DFT results

We ran r²SCAN+rVV10 with HSE06 band edges on MoO3/HfNBr bilayer (remark: unreliable, as it has next to no gap) and found that its electron barrier from the lower sheet into the upper is -2.098 eV.